{"compound": "TaWMoAs3", "space_group": "R3", "method": "PBEsol", "unit cell volume (hexagonal axes) [Å³]": 292.2, "number of atoms in the cell": 18}
{"compound": "Ca3Pd4Ga4", "space_group": "I-43m", "method": "r2SCAN", "unit cell volume (22 atoms) [Å³]": 456.5}
{"compound": "cubic BaTiO3", "method": "PBEsol", "unit cell volume [Å³]": 63.25, "number of atoms in the cell": 5, "volume per atom [Å³]": 12.65}
{"compound": "CdZn4S3Te2", "space_group": "Imm2", "method": "r2SCAN", "unit cell volume [Å³]": 481.2, "number of formula units Z": 2}
{"compound": "Li6SbAs", "space_group": "Amm2", "method": "AM05", "unit cell volume (48 atoms) [Å³]": 854.0}
{"compound": "Y6SbS4", "space_group": "Cmcm", "method": "r2SCAN", "unit cell volume [Å³]": 1027, "number of atoms in the cell": 44, "volume per atom [Å³]": 23.34}
{"compound": "ScSbTe", "space_group": "Pnma", "method": "HSEsol", "unit cell volume [Å³]": 293.3, "number of formula units Z": 4, "volume per atom [Å³]": 24.44}
{"compound": "Ga3O3(PO4)", "space_group": "R3m", "method": "r2SCAN", "unit cell volume (hexagonal axes, Z = 3) [Å³]": 364.7, "volume per atom [Å³]": 11.05}